vacancy-ordered double perovskite Cs2SnBr6 in Fm-3m by r2SCAN meta-GGA => volume 36.8 Å³/atom
ZnO in F-43m by rSCAN => hole mass (harmonic mean over directions) 0.503 m_e; vs expt.: ZnO (P63mc): hole mass 0.59 m_e (overall value)
AgPO3 in R32 by GGA-PBE => formation energy -1.49 eV/atom
CoMnRbH6 in Imma by r2SCAN meta-GGA => density 3.86 g/cm³, cohesive energy 2.65 eV/atom, states at Fermi level 0.07 per eV per atom